First-principles data

| formula | space group | system | expt. | functional | remark | average electron effective mass [m0] |
|---|---|---|---|---|---|---|
| CsLiMnCl₆ | P312 | - | - | r2SCAN+U+rVV10 | - | 8.80 |
| PF₃ | Ama2 | under an applied pressure of 2 GPa | - | SG4 | doubtful | 2.41 |
| Pb7SnS6Se2 | C2/m | - | - | r2SCAN meta-GGA | doubtful | 0.16 |
| (HCl)(Cl2) | P-1 | - | - | r2SCAN+rVV10 | - | 0.86 |
| C₆H₈O₄ | P1 | under an applied pressure of 2 GPa | - | HSE06+D3 | doubtful | 2.11 |
| CsLiReCl₆ | P312 | - | - | r2SCAN+rVV10 | - | 12.00 |
| Ag₂HfSO₆ | Fm3̄m | under an applied pressure of 5 GPa | - | HLE17 | - | 0.53 |
| Ra2LaCu2TaO8 | P4/mmm | - | - | r2SCAN meta-GGA | - | 0.95 |
| Kr | Im3̄m | - | Kr (solid, Fm-3m): electron mass = 0.5 m_e (from Wannier series of methyl iodide impurity, impurity absorption spectra) | rVV10 | - | 0.43 |
| Ta2Pt2AlIn | P-4m2 | - | - | DFT-LDA | - | 0.17 |
| Na₂BaNpCl₈ | P2/m | - | - | r2SCAN+rVV10 | - | 15.00 |
| Ho₂Ti₂O₅S₂ | I4/mmm | - | - | r2SCAN meta-GGA | - | 0.92 |